Calculated properties

Task: estimate the HSE06 + spin-orbit coupling result for p-type carriers in Y2MgPtO6 (P21/c).
Answer: S (900 K, doping 1e+18 cm⁻³) 764 μV/K, S (900 K, doping 1e+19 cm⁻³) 566 μV/K, S (900 K, doping 1e+20 cm⁻³) 369 μV/K and S (900 K, doping 1e+21 cm⁻³) 180 μV/K

Q: What does r2SCAN + spin-orbit coupling give for electron carriers in octalithium silicate (P63cm)?
A: The S (900 K, doping 1e+18 cm⁻³) is -582 μV/K, the S (900 K, doping 1e+19 cm⁻³) is -385 μV/K, the S (900 K, doping 1e+20 cm⁻³) is -198 μV/K and the S (900 K, doping 1e+21 cm⁻³) is -58 μV/K.

Q: What does r2SCAN + spin-orbit coupling give for p-type carriers in Sr3Pt2O6 (C2/c) (remark: The holes are so heavy that they may hop rather than move in bands, which the calculation assumes)?
A: The S (900 K, doping 1e+18 cm⁻³) is 799 μV/K, the S (900 K, doping 1e+19 cm⁻³) is 601 μV/K, the S (900 K, doping 1e+20 cm⁻³) is 402 μV/K and the S (900 K, doping 1e+21 cm⁻³) is 205 μV/K.

Task: estimate the r2SCAN + spin-orbit coupling result for electrons in CaBi2B4O10 (P-1).
Answer: S (900 K, doping 1e+18 cm⁻³) -729 μV/K, S (900 K, doping 1e+19 cm⁻³) -531 μV/K, S (900 K, doping 1e+20 cm⁻³) -332 μV/K and S (900 K, doping 1e+21 cm⁻³) -127 μV/K

Task: estimate the r2SCAN + spin-orbit coupling result for electron carriers in La2BiCuS5 (Pnma) (remark: The undoped crystal's own electrons and holes change the coefficient by 10 μV/K or more up to 10¹⁸ per cm³ at 900 K, and the second set's often at heavier doping and lower temperature too. Those values hang on the gap, and on giving electrons and holes the same relaxation time. r2SCAN usually makes a gap too narrow. HSE06 gives these bands a gap of 1.56 eV).
Answer: S (900 K, doping 1e+18 cm⁻³) -620 μV/K, S (900 K, doping 1e+19 cm⁻³) -501 μV/K, S (900 K, doping 1e+20 cm⁻³) -304 μV/K and S (900 K, doping 1e+21 cm⁻³) -113 μV/K

Q: What does HSE06 + spin-orbit coupling give for holes in alpha-Si3N4 (P31c)?
A: The S (900 K, doping 1e+18 cm⁻³) is 718 μV/K, the S (900 K, doping 1e+19 cm⁻³) is 519 μV/K, the S (900 K, doping 1e+20 cm⁻³) is 319 μV/K and the S (900 K, doping 1e+21 cm⁻³) is 109 μV/K.

Task: estimate the HSE06 + spin-orbit coupling result for electrons in β-SeO2 (Pmc21).
Answer: S (900 K, doping 1e+18 cm⁻³) -772 μV/K, S (900 K, doping 1e+19 cm⁻³) -574 μV/K, S (900 K, doping 1e+20 cm⁻³) -376 μV/K and S (900 K, doping 1e+21 cm⁻³) -190 μV/K

Q: What does r2SCAN + spin-orbit coupling give for p-type carriers in AgInGeSe4 (I-4)?
A: The S (900 K, doping 1e+18 cm⁻³) is 791 μV/K, the S (900 K, doping 1e+19 cm⁻³) is 595 μV/K, the S (900 K, doping 1e+20 cm⁻³) is 398 μV/K and the S (900 K, doping 1e+21 cm⁻³) is 206 μV/K.

Task: estimate the r2SCAN + spin-orbit coupling result for electrons in YGaO3 (C2/c).
Answer: S (900 K, doping 1e+18 cm⁻³) -529 μV/K, S (900 K, doping 1e+19 cm⁻³) -332 μV/K and S (900 K, doping 1e+20 cm⁻³) -152 μV/K

Q: What does r2SCAN + spin-orbit coupling give for p-type carriers in CdZnSn2As4 (I-4) (remark: The undoped crystal's own electrons and holes change the coefficient by 10 μV/K or more up to 10¹⁸ per cm³ at 300 K, up to 10¹⁹ at 600 K and up to 10²⁰ at 900 K, and the second set's often at heavier doping and lower temperature too. Those values, of which some even have their sign reversed, hang on the gap, and on giving electrons and holes the same relaxation time. r2SCAN usually makes a gap too narrow. HSE06 gives these bands a gap of 0.45 eV)?
A: The S (900 K, doping 1e+18 cm⁻³) is -54 μV/K, the S (900 K, doping 1e+19 cm⁻³) is 112 μV/K, the S (900 K, doping 1e+20 cm⁻³) is 242 μV/K and the S (900 K, doping 1e+21 cm⁻³) is 108 μV/K.

Q: What does HSE06 + spin-orbit coupling give for p-type carriers in lithium zinc germanate (Pmn21)?
A: The S (900 K, doping 1e+18 cm⁻³) is 870 μV/K, the S (900 K, doping 1e+19 cm⁻³) is 672 μV/K, the S (900 K, doping 1e+20 cm⁻³) is 474 μV/K and the S (900 K, doping 1e+21 cm⁻³) is 278 μV/K.

Task: estimate the HSE06 + spin-orbit coupling result for electron carriers in Zn2TeS (Cm).
Answer: S (900 K, doping 1e+18 cm⁻³) -414 μV/K, S (900 K, doping 1e+19 cm⁻³) -224 μV/K and S (900 K, doping 1e+20 cm⁻³) -95 μV/K

Q: What does HSE06 + spin-orbit coupling give for electrons in Li14P2O3N6 (P-3)?
A: The S (900 K, doping 1e+18 cm⁻³) is -710 μV/K, the S (900 K, doping 1e+19 cm⁻³) is -512 μV/K, the S (900 K, doping 1e+20 cm⁻³) is -318 μV/K and the S (900 K, doping 1e+21 cm⁻³) is -143 μV/K.

Q: What does HSE06 + spin-orbit coupling give for holes in MgHgTe2 (I-42d)?
A: The S (900 K, doping 1e+18 cm⁻³) is 642 μV/K, the S (900 K, doping 1e+19 cm⁻³) is 444 μV/K, the S (900 K, doping 1e+20 cm⁻³) is 252 μV/K and the S (900 K, doping 1e+21 cm⁻³) is 100 μV/K.

Q: What does HSE06 + spin-orbit coupling give for electron carriers in Cu2InGaTe4 (I-4)?
A: The S (900 K, doping 1e+18 cm⁻³) is -506 μV/K, the S (900 K, doping 1e+19 cm⁻³) is -329 μV/K, the S (900 K, doping 1e+20 cm⁻³) is -204 μV/K and the S (900 K, doping 1e+21 cm⁻³) is -101 μV/K.

Task: estimate the r2SCAN + spin-orbit coupling result for p-type carriers in sulfur (P3221).
Answer: S (900 K, doping 1e+18 cm⁻³) 769 μV/K, S (900 K, doping 1e+19 cm⁻³) 570 μV/K, S (900 K, doping 1e+20 cm⁻³) 373 μV/K and S (900 K, doping 1e+21 cm⁻³) 180 μV/K

Task: estimate the HSE06 + spin-orbit coupling result for electron carriers in Hg3BeSe4 (I-42m).
Answer: S (900 K, doping 1e+18 cm⁻³) -313 μV/K and S (900 K, doping 1e+19 cm⁻³) -149 μV/K

Task: estimate the HSE06 + spin-orbit coupling result for electrons in La3NbO7 (Pnma).
Answer: S (900 K, doping 1e+18 cm⁻³) -764 μV/K, S (900 K, doping 1e+19 cm⁻³) -566 μV/K, S (900 K, doping 1e+20 cm⁻³) -368 μV/K and S (900 K, doping 1e+21 cm⁻³) -173 μV/K

Q: What does r2SCAN + spin-orbit coupling give for p-type carriers in Ag2CdSiSe4 (I-42m) (remark: The undoped crystal's own electrons and holes change the coefficient by 10 μV/K or more up to 10¹⁹ per cm³ at 900 K, and the second set's often at heavier doping and lower temperature too. Those values hang on the gap, and on giving electrons and holes the same relaxation time. r2SCAN usually makes a gap too narrow. HSE06 gives these bands a gap of 1.40 eV)?
A: The S (900 K, doping 1e+18 cm⁻³) is 198 μV/K, the S (900 K, doping 1e+19 cm⁻³) is 527 μV/K, the S (900 K, doping 1e+20 cm⁻³) is 341 μV/K and the S (900 K, doping 1e+21 cm⁻³) is 159 μV/K.

Task: estimate the HSE06 + spin-orbit coupling result for p-type carriers in scandium tellurate (P321) (remark: The holes are so heavy that they may hop rather than move in bands, which the calculation assumes).
Answer: S (900 K, doping 1e+18 cm⁻³) 872 μV/K, S (900 K, doping 1e+19 cm⁻³) 674 μV/K, S (900 K, doping 1e+20 cm⁻³) 475 μV/K and S (900 K, doping 1e+21 cm⁻³) 278 μV/K

Task: estimate the HSE06 result for p-type carriers in HoD3-type terbium trihydride.
Answer: S (900 K, doping 1e+18 cm⁻³) 56 μV/K, S (900 K, doping 1e+19 cm⁻³) 195 μV/K and S (900 K, doping 1e+20 cm⁻³) 124 μV/K

Q: What does r2SCAN + spin-orbit coupling give for electron carriers in orthorhombic perovskite strontium hafnate (Pnma)?
A: The S (900 K, doping 1e+18 cm⁻³) is -679 μV/K, the S (900 K, doping 1e+19 cm⁻³) is -481 μV/K, the S (900 K, doping 1e+20 cm⁻³) is -289 μV/K and the S (900 K, doping 1e+21 cm⁻³) is -131 μV/K.

Q: What does HSE06 + spin-orbit coupling give for electron carriers in Ba2Ag2AsP (P-6m2)?
A: The S (900 K, doping 1e+18 cm⁻³) is -150 μV/K, the S (900 K, doping 1e+19 cm⁻³) is -516 μV/K, the S (900 K, doping 1e+20 cm⁻³) is -339 μV/K and the S (900 K, doping 1e+21 cm⁻³) is -161 μV/K.

Q: What does r2SCAN + spin-orbit coupling give for electron carriers in SmBi2O4Cl (P4/mmm)?
A: The S (900 K, doping 1e+18 cm⁻³) is -499 μV/K, the S (900 K, doping 1e+19 cm⁻³) is -304 μV/K and the S (900 K, doping 1e+20 cm⁻³) is -131 μV/K.

Task: estimate the HSE06 + spin-orbit coupling result for p-type carriers in SnSbBS4 (P21).
Answer: S (900 K, doping 1e+18 cm⁻³) 697 μV/K, S (900 K, doping 1e+19 cm⁻³) 499 μV/K, S (900 K, doping 1e+20 cm⁻³) 301 μV/K and S (900 K, doping 1e+21 cm⁻³) 108 μV/K

Q: What does HSE06 + spin-orbit coupling give for electron carriers in SrYCuSe3 (Cmcm)?
A: The S (900 K, doping 1e+18 cm⁻³) is -576 μV/K, the S (900 K, doping 1e+19 cm⁻³) is -378 μV/K, the S (900 K, doping 1e+20 cm⁻³) is -191 μV/K and the S (900 K, doping 1e+21 cm⁻³) is -61 μV/K.

Task: estimate the HSE06 + spin-orbit coupling result for p-type carriers in tantalum pentoxide (Pmmn).
Answer: S (900 K, doping 1e+18 cm⁻³) 796 μV/K, S (900 K, doping 1e+19 cm⁻³) 598 μV/K, S (900 K, doping 1e+20 cm⁻³) 401 μV/K and S (900 K, doping 1e+21 cm⁻³) 210 μV/K

Task: estimate the HSE06 + spin-orbit coupling result for electrons in K4BeAs2 (R-3m).
Answer: S (900 K, doping 1e+18 cm⁻³) -475 μV/K, S (900 K, doping 1e+19 cm⁻³) -280 μV/K and S (900 K, doping 1e+20 cm⁻³) -113 μV/K

Q: What does r2SCAN + spin-orbit coupling give for p-type carriers in NaBa3TaO6 (R-3c) (remark: The holes are so heavy that they may hop rather than move in bands, which the calculation assumes)?
A: The S (900 K, doping 1e+18 cm⁻³) is 862 μV/K, the S (900 K, doping 1e+19 cm⁻³) is 663 μV/K, the S (900 K, doping 1e+20 cm⁻³) is 465 μV/K and the S (900 K, doping 1e+21 cm⁻³) is 267 μV/K.

Task: estimate the r2SCAN + spin-orbit coupling result for p-type carriers in AgAuAl2O4 (P-6m2) (remark: The undoped crystal's own electrons and holes change the coefficient by 10 μV/K or more up to 10¹⁸ per cm³ at 600 K and up to 10¹⁹ at 900 K, and the second set's often at heavier doping and lower temperature too. Those values hang on the gap, and on giving electrons and holes the same relaxation time. r2SCAN usually makes a gap too narrow. HSE06 gives these bands a gap of 1.36 eV).
Answer: S (900 K, doping 1e+19 cm⁻³) 351 μV/K, S (900 K, doping 1e+20 cm⁻³) 365 μV/K and S (900 K, doping 1e+21 cm⁻³) 180 μV/K

Task: estimate the HSE06 + spin-orbit coupling result for holes in HgAl2S4 (I-4).
Answer: S (900 K, doping 1e+18 cm⁻³) 843 μV/K, S (900 K, doping 1e+19 cm⁻³) 644 μV/K, S (900 K, doping 1e+20 cm⁻³) 446 μV/K and S (900 K, doping 1e+21 cm⁻³) 247 μV/K

Q: What does HSE06 + spin-orbit coupling give for electron carriers in alpha-lithium orthoborate?
A: The S (900 K, doping 1e+18 cm⁻³) is -597 μV/K, the S (900 K, doping 1e+19 cm⁻³) is -400 μV/K, the S (900 K, doping 1e+20 cm⁻³) is -210 μV/K and the S (900 K, doping 1e+21 cm⁻³) is -61 μV/K.